DFT results

Task: estimate the r²SCAN result for MnV2S4 (C2/m, monoclinic).
Answer: manganese electric field gradient (V_zz) -1.82 ×10²¹ V/m², EFG asymmetry parameter η at the Mn site 0.19, Mn quadrupolar coupling magnitude 14.5 MHz, highest NQR transition frequency for Mn 4.33 MHz, vanadium electric field gradient (V_zz) 2.80 ×10²¹ V/m² and EFG asymmetry parameter η at the V site 0.48

Task: estimate the r²SCAN result for Y2W2O9 (Pbcn, orthorhombic).
Answer: yttrium electric field gradient (V_zz) 10.2 ×10²¹ V/m², EFG asymmetry parameter η at the Y site 0.17, tungsten electric field gradient (V_zz) -38.4 ×10²¹ V/m² and EFG asymmetry parameter η at the W site 0.46

Q: What does r²SCAN give for Ti4ZnAlC2 (P-6m2, hexagonal)?
A: The zinc electric field gradient (V_zz) is -11.1 ×10²¹ V/m², the EFG asymmetry parameter η at the Zn site is 0.00, the Zn quadrupolar coupling magnitude is 32.7 MHz, the highest NQR transition frequency for Zn is 9.82 MHz, the aluminum electric field gradient (V_zz) is -4.45 ×10²¹ V/m² and the EFG asymmetry parameter η at the Al site is 0.00.

Q: What does r²SCAN give for Zr3Ir2CuZnAl2 (Amm2, orthorhombic)?
A: The copper electric field gradient (V_zz) is 3.46 ×10²¹ V/m², the EFG asymmetry parameter η at the Cu site is 0.23, the Cu quadrupolar coupling magnitude is 18.4 MHz, the highest NQR transition frequency for Cu is 9.29 MHz, the zinc electric field gradient (V_zz) is 2.60 ×10²¹ V/m² and the EFG asymmetry parameter η at the Zn site is 0.97.

Q: What does r²SCAN give for La2Ir3GaAl4 (P-4m2, tetragonal)?
A: The lanthanum electric field gradient (V_zz) is 5.98 ×10²¹ V/m², the EFG asymmetry parameter η at the La site is 0.73, the La quadrupolar coupling magnitude is 29.8 MHz, the highest NQR transition frequency for La is 6.02 MHz, the gallium electric field gradient (V_zz) is -5.33 ×10²¹ V/m² and the EFG asymmetry parameter η at the Ga site is 0.00.